DFT results

Crystal; Space group; System; Method; Remark; Result
DyPS4; I4_1/acd; Ni-for-Dy substitution, Wyckoff site 8a, x = 0, y = 0.25, z = 0.38; r2SCAN with HSE06 band edges; 4f levels left out; "(2+/+) CTL above the VBM 0.34 eV; (2+/+) CTL below the CBM 2.87 eV; (+/0) CTL above the VBM 0.46 eV; (+/0) CTL below the CBM 2.75 eV; (0/-) CTL above the VBM 1.19 eV; (0/-) CTL below the CBM 2.02 eV"
V8BaO21; P-1; W-for-vanadium substitution, crystallographic site 2i, (x, y, z) = (0.46, 0.18, 0.08); r2SCAN with HSE06 band edges; further charges may be stable; (+/0) CTL above the VBM 2.26 eV
γ-BiB3O6; P2_1/c; interstitial H; HSE06 hybrid DFT; -; "(+/-) CTL above the VBM 3.86 eV; (+/-) CTL below the CBM 1.08 eV"
tetragonal zircon VBiO4; I4_1/amd; F-for-O substitution; r2SCAN with HSE06 band edges; further charges may be stable; "(+/0) CTL above the VBM 2.76 eV; (+/0) CTL below the CBM 0.98 eV"
Cu2HgSnTe2Se2; C2; F on Se's site; HSE06 hybrid DFT; -; "(+/0) CTL above the VBM 0.37 eV; (+/0) CTL below the CBM 0.00 eV"
beta-Si3N4; -; Hf-for-Si substitution next to a C-for-Si substitution; HSE06 hybrid DFT; -; "(+/0) CTL above the VBM 0.71 eV; (+/0) CTL below the CBM 5.06 eV; (0/-) CTL above the VBM 3.51 eV; (0/-) CTL below the CBM 2.27 eV; (-/2-) CTL above the VBM 3.90 eV; (-/2-) CTL below the CBM 1.87 eV"
m-HfO2; -; interstitial Li next to a Lu-for-Hf substitution; PBE0; some electrons of Lu_Hf–Li_i(-1) may be the host's own; (0/-) CTL above the VBM 5.97 eV
wurtzite AlAs; P63mc; N on As's site; HSE06 hybrid DFT; -; "(0/-) CTL above the VBM 2.35 eV; (0/-) CTL below the CBM 0.04 eV"
alpha-quartz SiO2; -; S-for-O substitution next to a C-for-O substitution; PBE0; the host may rearrange around C_O–S_O(+2); (2+/+) CTL above the VBM 2.17 eV
tetradymite-type Sb2Te2Se; -; N-for-Se substitution; HSE06 hybrid DFT; -; "(0/-) CTL above the VBM 0.00 eV; (0/-) CTL below the CBM 0.35 eV"
stannite-type SnMgCu2S4; -; Al-for-Sn substitution; r2SCAN with HSE06 band edges; -; "(0/-) CTL above the VBM 0.11 eV; (0/-) CTL below the CBM 1.37 eV"
ordered Mg0.25Zn0.75S; I-42m; S vacancy; HSE06 hybrid DFT; -; "(2+/0) CTL above the VBM 1.82 eV; (2+/0) CTL below the CBM 1.80 eV; (0/-) CTL above the VBM 3.36 eV; (0/-) CTL below the CBM 0.26 eV; (-/2-) CTL above the VBM 3.59 eV; (-/2-) CTL below the CBM 0.03 eV"
SrSi7N10; Pc; Sr vacancy; r2SCAN with HSE06 band edges; -; "(-/2-) CTL above the VBM 1.72 eV; (-/2-) CTL below the CBM 3.60 eV"
VTl3Se4; I-43m; Pb-for-Tl substitution; r2SCAN+rVV10 with HSE06 band edges; -; "(+/0) CTL above the VBM 1.48 eV; (+/0) CTL below the CBM 0.82 eV"
Ca5P8; C2/m; Si on P's site, site 4i at 0.45 0 0.34; HSE06 hybrid DFT; further charges may be stable; "(+/-) CTL above the VBM 0.11 eV; (+/-) CTL below the CBM 1.78 eV"
MgRbAsI6; P312; Ge-for-As substitution; r2SCAN+rVV10 with HSE06 band edges; -; "(0/-) CTL above the VBM 1.53 eV; (0/-) CTL below the CBM 1.69 eV"